CaY₂O₄ (Cmcm, #63), La on the Ca site, under the most favorable growth conditions for the defect
functional: r²SCAN with HSE06 band edges
remark: further charges may be stable
defect formation energy at mid-gap: -2.39 eV

Mg₄Au₂Ga₃ (P-1, #2)
functional: r2SCAN
bare plasma frequency ω_pl: 5.63 eV
r.m.s. Fermi speed: 9.22 ×10⁵ m/s
ρλ: 15.1 ×10⁻¹⁶ Ω m²
minimum plasma frequency: 4.90 eV
ω_p,max: 6.25 eV
best-axis ρλ: 12.7 ×10⁻¹⁶ Ω m²